Calculated properties

crystal; space group; functional; result
RhPS; No. 29; DFT-r2SCAN; "hole mass (along a) 0.60 m_e; hole mass (along c) 0.68 m_e; hole mass (along b) 0.73 m_e"
CmP₃O₉·3H₂O; No. 174; r²SCAN shifted to the HSE06 gap; "refractive index at 589 nm (across c) 1.58; refractive index at 589 nm (along c) 1.63"
ZnNi₂O₄; No. 141; r²SCAN+U; "energy above hull 0.0 meV/atom; density 5.93 g/cm³"
Co3Cu3Sn2; Pm; BEEF-vdW; magnetic moment 0.09 μB per atom